First-principles data

monoclinic Sn5Se6 in No. 12
functional: r²SCAN+rVV10
one-dimensional r.m.s. amplitude of vibration of tin atoms at 0 K: 0.045 angstrom
one-dimensional r.m.s. amplitude of vibration of selenium atoms at 0 K: 0.049 angstrom

CaCuF4 in I4/mcm
functional: r2SCAN
one-dimensional r.m.s. amplitude of vibration of calcium atoms at 0 K: 0.047 angstrom
one-dimensional r.m.s. amplitude of vibration of copper atoms at 0 K: 0.043 angstrom
one-dimensional r.m.s. amplitude of vibration of fluorine atoms at 0 K: 0.063 angstrom

trigonal Na4Mg(SCN)6 in No. 163
functional: r2SCAN
one-dimensional r.m.s. amplitude of vibration of sodium atoms at 0 K: 0.083 angstrom
one-dimensional r.m.s. amplitude of vibration of magnesium atoms at 0 K: 0.059 angstrom
one-dimensional r.m.s. amplitude of vibration of carbon atoms at 0 K: 0.070 angstrom
one-dimensional r.m.s. amplitude of vibration of nitrogen atoms at 0 K: 0.079 angstrom
one-dimensional r.m.s. amplitude of vibration of sulfur atoms at 0 K: 0.070 angstrom

monoclinic barium hexathiohypodiphosphate in No. 14
functional: r²SCAN+rVV10
one-dimensional r.m.s. amplitude of vibration of barium atoms at 0 K: 0.043 angstrom
one-dimensional r.m.s. amplitude of vibration of phosphorus atoms at 0 K: 0.048 angstrom
one-dimensional r.m.s. amplitude of vibration of sulfur atoms at 0 K: 0.057 angstrom

monoclinic La2SiO4(CN2) in No. 14
functional: r2SCAN
one-dimensional r.m.s. amplitude of vibration of lanthanum atoms at 0 K: 0.034 angstrom
one-dimensional r.m.s. amplitude of vibration of silicon atoms at 0 K: 0.041 angstrom
one-dimensional r.m.s. amplitude of vibration of carbon atoms at 0 K: 0.057 angstrom
one-dimensional r.m.s. amplitude of vibration of oxygen atoms at 0 K: 0.060 angstrom
one-dimensional r.m.s. amplitude of vibration of nitrogen atoms at 0 K: 0.063 angstrom

monoclinic Ca2Pd2Al in No. 15
functional: r2SCAN
one-dimensional r.m.s. amplitude of vibration of calcium atoms at 0 K: 0.054 angstrom
one-dimensional r.m.s. amplitude of vibration of palladium atoms at 0 K: 0.041 angstrom
one-dimensional r.m.s. amplitude of vibration of aluminum atoms at 0 K: 0.055 angstrom

Ta5W3 in P4/mmm
functional: r2SCAN
one-dimensional r.m.s. amplitude of vibration of tantalum atoms at 0 K: 0.027 angstrom
one-dimensional r.m.s. amplitude of vibration of tungsten atoms at 0 K: 0.027 angstrom

Pd3Tl2S2 in R-3m
functional: r2SCAN
one-dimensional r.m.s. amplitude of vibration of palladium atoms at 0 K: 0.043 angstrom
one-dimensional r.m.s. amplitude of vibration of thallium atoms at 0 K: 0.040 angstrom
one-dimensional r.m.s. amplitude of vibration of sulfur atoms at 0 K: 0.052 angstrom

MoSi2-type Zr2Pd in No. 139
functional: r2SCAN
one-dimensional r.m.s. amplitude of vibration of zirconium atoms at 0 K: 0.037 angstrom
one-dimensional r.m.s. amplitude of vibration of palladium atoms at 0 K: 0.046 angstrom

orthorhombic Li3GaSiO5 in No. 33
functional: r2SCAN
one-dimensional r.m.s. amplitude of vibration of lithium atoms at 0 K: 0.080 angstrom
one-dimensional r.m.s. amplitude of vibration of gallium atoms at 0 K: 0.037 angstrom
one-dimensional r.m.s. amplitude of vibration of silicon atoms at 0 K: 0.042 angstrom
one-dimensional r.m.s. amplitude of vibration of oxygen atoms at 0 K: 0.055 angstrom

La5B4N9 in Pbcm
functional: r2SCAN
one-dimensional r.m.s. amplitude of vibration of lanthanum atoms at 0 K: 0.033 angstrom
one-dimensional r.m.s. amplitude of vibration of boron atoms at 0 K: 0.051 angstrom
one-dimensional r.m.s. amplitude of vibration of nitrogen atoms at 0 K: 0.059 angstrom

tetragonal Ga2TeS4 in No. 87
functional: r²SCAN+rVV10
one-dimensional r.m.s. amplitude of vibration of gallium atoms at 0 K: 0.045 angstrom
one-dimensional r.m.s. amplitude of vibration of tellurium atoms at 0 K: 0.041 angstrom
one-dimensional r.m.s. amplitude of vibration of sulfur atoms at 0 K: 0.052 angstrom